First-principles data

Compound; Symmetry; Theory; top-to-bottom frequency ratio of the lowest-lying gap in the PBEsol phonon spectrum (1 when there is no gap); Harmonic ZPVE at the GGA-PBEsol level [meV/atom]; Vibrational entropy at 298 K (PBEsol) [J/(mol K)]
Sm2CuCoO6; No. 148; PBEsol, harmonic; 1.08; 57.4; 228
Ag2Te3Se; No. 164; PBEsol, harmonic; 1; 16.6; 291.6